Calculated properties

formula & space group & system & theory & Λ_median of heat-carrying phonons [nm] & median group velocity v_g of the heat carriers [km/s] & median τ_ph (heat carriers) [ps] \\
\hline
CsCu₃O₂ & No. 164 & at 300 kelvin & DFT (r2SCAN) & 3.4 & 1.4 & 2.4 \\
SbSe₃V & No. 62 & at 300 kelvin & r2SCAN+rVV10 & 26 & 1.7 & 15 \\
Eu4OCl6 & P63mc & at 300 K & r2SCAN+rVV10 & 23 & 1.6 & 14 \\
N₂Nd₄Se₃ & No. 15 & at 300 kelvin & DFT (r2SCAN) & 18 & 2.2 & 8.1 \\